Calculated properties

r²SCAN+rVV10 gives monoclinic C6H4BrNO3 (P21/c, #14) an energy above the convex hull of 561 meV/atom, an atomisation energy per atom of 4.79 eV per atom and a ρ_calc of 2.09 g/cc.